DFT results

* Ti3Zn3N [Fd-3m]: r²SCAN energy above hull 0.0 meV/atom, cohesive energy 4.13 eV/atom, states at Fermi level 0.60 per eV per atom, unenhanced Sommerfeld coefficient 9.94 mJ/(mol K²), density 6.34 g/cm³
* monoclinic CaMg9Al3 intermetallic [#12]: r²SCAN energy above hull 35 meV/atom, cohesive energy 2.23 eV/atom, states at Fermi level 0.40 per eV per atom, unenhanced Sommerfeld coefficient 12.2 mJ/(mol K²), density 1.96 g/cm³
* cubic HfPtNiIn intermetallic [#216]: PBEsol+DMFT electronic heat capacity coefficient γ 7.452 mJ/(mol K²)
* PuZnAsO [R-3m]: r²SCAN energy above hull 0.0 meV/atom, cohesive energy 4.44 eV/atom, states at Fermi level 0.10 per eV per atom, unenhanced Sommerfeld coefficient 0.96 mJ/(mol K²), density 9.06 g/cm³, formation energy with spin-orbit coupling -1.808 eV/atom